Calculated properties

Rb₆HBr₃F₂ in C2/m, no. 12 | r2SCAN+rVV10 | volume of the conventional unit cell (24 atoms): 734.9 Å³
zinc-blende ZnTe | RPBE | volume of the conventional unit cell: 244.3 Å³ | number of atoms in the cell: 8
SnPbS₂ in R3̄m, no. 166 | vdW-DF-cx | volume of the conventional unit cell (hexagonal axes): 306.6 Å³ | number of formula units Z: 3
MoCaBa₂O₆ in Fm3̄m, no. 225 | r2SCANh | volume of the conventional unit cell (Z = 4): 586.8 Å³ | volume per atom: 14.67 Å³
Rh₂Sm in Fd3̄m, no. 227 | PBE+D3 | volume of the conventional unit cell (Z = 8): 426.2 Å³
Pb₂HfGeO₈ in Cmm2, no. 35 | r²SCAN | volume of the conventional unit cell (Z = 2): 297.2 Å³
GaMnV in I4mm, no. 107 | LDA | volume of the conventional unit cell (Z = 2): 71.95 Å³ | volume per atom: 11.99 Å³
Sn₄Ga₃CuSr₂ in P4̄m2, no. 115 | r²SCAN | volume of the conventional unit cell: 252.3 Å³ | number of formula units Z: 1 | volume per atom: 25.23 Å³
TcK₂Br₆ in Fm3̄m, no. 225 | r2SCAN+rVV10 | volume of the conventional unit cell: 1087 Å³ | number of formula units Z: 4
InPt₅Ge in P4/mmm, no. 123 | TM | volume of the conventional unit cell (Z = 1): 112.9 Å³
SnGeSi4N8 in Pm | PET-OMAD-S (machine-learned potential) | volume of the conventional unit cell: 164.1 Å³ | number of formula units Z: 1 | volume per atom: 11.72 Å³
Cd₂Ca₃ in P3̄m1, no. 164 | PET-MAD-S 1.6 (machine-learned potential) | volume of the conventional unit cell: 163.5 Å³ | number of formula units Z: 1
4Ha-tantalum(IV) selenide | r2SCAN+D3(BJ) | volume of the conventional unit cell: 264.2 Å³ | number of atoms in the cell: 12 | volume per atom: 22.01 Å³
Sr₂SiGeS₆ in Fm3̄m, no. 225 | HSE06 | volume of the conventional unit cell: 831.3 Å³ | number of formula units Z: 4 | volume per atom: 20.78 Å³
PdIrGe₄ in P4/mmm, no. 123 | MACE-MPA-0 (machine-learned potential) | volume of the conventional unit cell (Z = 1): 108.6 Å³ | volume per atom: 18.10 Å³
AlScY₂O₆ in P4/mmm, no. 123 | PBEsol | volume of the conventional unit cell: 112.1 Å³ | number of formula units Z: 1 | volume per atom: 11.21 Å³
Sn₂Pb₂SeS₂Te in Pmmm, no. 47 | optB86b-vdW | volume of the conventional unit cell (8 atoms): 224.4 Å³
In₂PN in P4̄m2, no. 115 | r2SCAN+D4 | volume of the conventional unit cell (4 atoms): 80.24 Å³
caesium tin chloride (CsSnCl₃) in R3c, no. 161 | r2SCAN+rVV10 | volume of the conventional unit cell (hexagonal axes): 1008 Å³ | number of formula units Z: 6 | volume per atom: 33.59 Å³
KAg2SbS4 in I-42m | r2SCAN-L | volume of the conventional unit cell: 407.0 Å³ | number of formula units Z: 2
rock-salt vanadium(II) oxide in Fm3̄m, no. 225 | revTPSS | volume of the conventional unit cell (Z = 4): 74.96 Å³ | volume per atom: 9.370 Å³
MnFe3 in C2/m | MEAM (force field) (remark: doubtful) | volume of the conventional unit cell: 95.42 Å³ | number of formula units Z: 2
Tc₃ThC in Pm3̄m, no. 221 | r²SCAN | volume of the conventional unit cell: 76.50 Å³ | number of atoms in the cell: 5
CoFeB₂ in P2₁/m, no. 11 | PBEsol | volume of the conventional unit cell: 61.01 Å³ | number of formula units Z: 2 | volume per atom: 7.626 Å³